Computed values

[revPBE] MoIn [Pm3̄m]: unit cell volume (2 atoms) = 37.63 Å³
[r2SCAN+rVV10] Bi₄SbS₇ [Cm]: unit cell volume = 609.6 Å³, number of formula units Z = 2
[PBE+D2] AlGaInAs₃ [P3m1]: unit cell volume (6 atoms) = 144.3 Å³
[MS1] BaSrHf2O6 [Fm-3m]: unit cell volume (40 atoms) = 569.1 Å³
[WC] SnZrBa₂O₆ [P4/mmm]: unit cell volume (Z = 1) = 145.1 Å³
[r2SCAN meta-GGA] K2BaCe3O8 [R3m]: unit cell volume (hexagonal axes, Z = 3) = 817.3 Å³, volume per atom = 19.46 Å³
[rVV10] Al₅Cr₂V₂ [Immm]: unit cell volume = 253.8 Å³, number of formula units Z = 2
[r2SCAN meta-GGA] V₇Ta [I4/mmm]: unit cell volume = 222.3 Å³, number of formula units Z = 2
[r2SCAN meta-GGA] In₂S₂Te [I4₁md]: unit cell volume = 643.8 Å³, number of atoms in the cell = 20
[GGA-PBEsol] Cr₂Ti₂Li₂NaKSe₈ [C2/m]: unit cell volume = 645.8 Å³, number of formula units Z = 2
[GGA-PBE] NiYSb [P6₃mc]: unit cell volume = 382.9 Å³, number of atoms in the cell = 18
[optB88-vdW] niningerite (magnesium monosulfide): unit cell volume = 141.4 Å³, number of atoms in the cell = 8
[r2SCAN+rVV10] Bi₂SnK₂ [Ibam]: unit cell volume = 827.6 Å³, number of formula units Z = 4
[r2SCAN meta-GGA] Ag3Nb4O12 [R-3]: unit cell volume (hexagonal axes) = 743.9 Å³, number of formula units Z = 3
[r2SCAN+rVV10] CuSi2N3 [Cmc21]: unit cell volume (Z = 4) = 251.0 Å³
[BLYP] CdI2-type manganous iodide (remark: it relaxed far from the starting structure): unit cell volume (Z = 1) = 196.2 Å³
[PET-MAD-S 1.6+D3(BJ) (machine-learned potential)] CaF2 [Pmc21]: unit cell volume (6 atoms) = 83.55 Å³
[r2SCAN+rVV10] Sn₃NaTe₄ [Cmmm]: unit cell volume (Z = 2) = 491.5 Å³
[HSE12s] Ni₂IrTa [P4/mmm]: unit cell volume = 51.45 Å³, number of atoms in the cell = 4, volume per atom = 12.86 Å³
[r2SCAN meta-GGA] Cu₃Er₂KSe₅ [Cmcm]: unit cell volume = 978.6 Å³, number of formula units Z = 4
[DFT-LDA] WMoS4 [P-6m2]: unit cell volume (6 atoms) = 102.0 Å³, volume per atom = 17.01 Å³
[GGA-PBEsol] Ga₃CuAgNi₃ [Pmm2]: unit cell volume (8 atoms) = 102.7 Å³
[GGA-PBEsol] In₄PAsSb₂ [Pmm2]: unit cell volume (8 atoms) = 244.5 Å³
[r2SCAN meta-GGA] Pd₃RhBa₂Sb₄ [P4̄m2]: unit cell volume (10 atoms) = 243.3 Å³, volume per atom = 24.33 Å³